First-principles data

1. trigonal KTiIO6 [P312]: r²SCAN shifted to the HSE06 gap direct absorption edge (α = 1 μm⁻¹) 4.48 eV, calculated absorption edge offset above E_g 0.71 eV, direct absorption edge (α = 10 μm⁻¹) 4.85 eV, α_dir(589 nm) 0.00 per μm, ideal solar cell efficiency for a 0.5 μm thick absorber with direct absorption only 0.0 %
2. monoclinic YO(OH): r²SCAN shifted to the HSE06 gap direct absorption edge (α = 1 μm⁻¹) 6.31 eV, calculated absorption edge offset above E_g 0.52 eV, direct absorption edge (α = 10 μm⁻¹) 6.60 eV, α_dir(589 nm) 0.00 per μm, ideal solar cell efficiency for a 0.5 μm thick absorber with direct absorption only 0.0 %
3. trigonal KPuF6 [P-31c]: r²SCAN shifted to the HSE06 gap direct absorption edge (α = 1 μm⁻¹) 6.28 eV, calculated absorption edge offset above E_g 2.44 eV, direct absorption edge (α = 10 μm⁻¹) 6.42 eV, α_dir(589 nm) 0.00 per μm, ideal solar cell efficiency for a 0.5 μm thick absorber with direct absorption only 0.0 %
4. monoclinic C19H17ClO [P21]: r²SCAN+rVV10 shifted to the HSE06 gap direct absorption edge (α = 1 μm⁻¹) 4.12 eV, calculated absorption edge offset above E_g 0.00 eV, direct absorption edge (α = 10 μm⁻¹) 4.16 eV, α_dir(589 nm) 0.00 per μm, ideal solar cell efficiency for a 0.5 μm thick absorber with direct absorption only 0.0 %
5. baddeleyite-type ScOF: r²SCAN shifted to the HSE06 gap direct absorption edge (α = 1 μm⁻¹) 6.54 eV, calculated absorption edge offset above E_g 0.14 eV, direct absorption edge (α = 10 μm⁻¹) 6.63 eV, α_dir(589 nm) 0.00 per μm, ideal solar cell efficiency for a 0.5 μm thick absorber with direct absorption only 0.0 %
6. rhombohedral K2Sr(SeO4)2 [R-3m]: r²SCAN shifted to the HSE06 gap direct absorption edge (α = 1 μm⁻¹) 6.70 eV, calculated absorption edge offset above E_g 0.65 eV, direct absorption edge (α = 10 μm⁻¹) 7.11 eV, α_dir(589 nm) 0.00 per μm, ideal solar cell efficiency for a 0.5 μm thick absorber with direct absorption only 0.0 %
7. trigonal SrCrTeO6 [P-31c]: r²SCAN shifted to the HSE06 gap direct absorption edge (α = 1 μm⁻¹) 2.94 eV, calculated absorption edge offset above E_g 0.04 eV, direct absorption edge (α = 10 μm⁻¹) 3.02 eV, α_dir(589 nm) 0.00 per μm, ideal solar cell efficiency for a 0.5 μm thick absorber with direct absorption only 3.4 %
8. monoclinic Rb2UO2Cl4 [C2/m]: r²SCAN shifted to the HSE06 gap+SOC direct absorption edge (α = 1 μm⁻¹) 3.96 eV, calculated absorption edge offset above E_g 0.16 eV, direct absorption edge (α = 10 μm⁻¹) 4.34 eV, α_dir(589 nm) 0.00 per μm, ideal solar cell efficiency for a 0.5 μm thick absorber with direct absorption only 0.1 %
9. monoclinic SrGa2Br4 [C2/m]: r²SCAN+rVV10 shifted to the HSE06 gap direct absorption edge (α = 1 μm⁻¹) 3.31 eV, calculated absorption edge offset above E_g 0.22 eV, direct absorption edge (α = 10 μm⁻¹) 3.39 eV, α_dir(589 nm) 0.00 per μm, ideal solar cell efficiency for a 0.5 μm thick absorber with direct absorption only 2.0 %
10. triclinic C20H18Cl4N8Pd2 [P-1]: r²SCAN+rVV10 shifted to the HSE06 gap direct absorption edge (α = 1 μm⁻¹) 4.00 eV, calculated absorption edge offset above E_g 0.11 eV, direct absorption edge (α = 10 μm⁻¹) 5.19 eV, α_dir(589 nm) 0.00 per μm, ideal solar cell efficiency for a 0.5 μm thick absorber with direct absorption only 0.0 %
11. orthorhombic K3Al2(AsO4)3 [Pna21]: r²SCAN shifted to the HSE06 gap direct absorption edge (α = 1 μm⁻¹) 6.12 eV, calculated absorption edge offset above E_g 0.75 eV, direct absorption edge (α = 10 μm⁻¹) 7.24 eV, α_dir(589 nm) 0.00 per μm, ideal solar cell efficiency for a 0.5 μm thick absorber with direct absorption only 0.0 %
12. C13H11NNiO6 [P-1]: r²SCAN+rVV10 shifted to the HSE06 gap direct absorption edge (α = 1 μm⁻¹) 4.14 eV, calculated absorption edge offset above E_g 0.02 eV, direct absorption edge (α = 10 μm⁻¹) 4.98 eV, α_dir(589 nm) 0.00 per μm, ideal solar cell efficiency for a 0.5 μm thick absorber with direct absorption only 0.0 %
13. monoclinic KP2HS6 [C2/c]: r²SCAN+rVV10 shifted to the HSE06 gap direct absorption edge (α = 1 μm⁻¹) 3.58 eV, calculated absorption edge offset above E_g 0.34 eV, direct absorption edge (α = 10 μm⁻¹) 4.00 eV, α_dir(589 nm) 0.00 per μm, ideal solar cell efficiency for a 0.5 μm thick absorber with direct absorption only 1.0 %
14. orthorhombic TlPbPS4 [Pnma]: r²SCAN+rVV10 shifted to the HSE06 gap direct absorption edge (α = 1 μm⁻¹) 2.96 eV, calculated absorption edge offset above E_g 0.22 eV, direct absorption edge (α = 10 μm⁻¹) 3.38 eV, α_dir(589 nm) 0.00 per μm, ideal solar cell efficiency for a 0.5 μm thick absorber with direct absorption only 4.7 %
15. trigonal Cs3BiV2O8 [P-3m1]: r²SCAN shifted to the HSE06 gap direct absorption edge (α = 1 μm⁻¹) 4.77 eV, calculated absorption edge offset above E_g 0.04 eV, direct absorption edge (α = 10 μm⁻¹) 4.77 eV, α_dir(589 nm) 0.00 per μm, ideal solar cell efficiency for a 0.5 μm thick absorber with direct absorption only 0.0 %
16. BaZrTeO6 [P-31c]: r²SCAN shifted to the HSE06 gap direct absorption edge (α = 1 μm⁻¹) 5.30 eV, calculated absorption edge offset above E_g 0.69 eV, direct absorption edge (α = 10 μm⁻¹) 5.70 eV, α_dir(589 nm) 0.00 per μm, ideal solar cell efficiency for a 0.5 μm thick absorber with direct absorption only 0.0 %